Calculated properties

r2SCAN predicts that Cs2RbGdF6 [P21/c, #14] has a Cs-site Vzz of -4.03 ×10²¹ V/m², an electric field gradient asymmetry η at the cesium nucleus of 0.17, a Cs quadrupolar coupling constant CQ (absolute value) of 0.335 MHz, a highest NQR transition frequency for Cs of 0.071 MHz, a Rb-site Vzz of 1.00 ×10²¹ V/m² and an electric field gradient asymmetry η at the rubidium nucleus of 0.73.